DFT results

formula	space group	functional	elastic shear modulus [GPa]	elastic modulus [GPa]	Poisson's ratio	theoretical density [g/cm³]	bulk modulus [GPa]	A^U
La5GaBi2 intermetallic	Pbam	r2SCAN+rVV10	23.4	59.7	0.28	7.34	44.6	0.63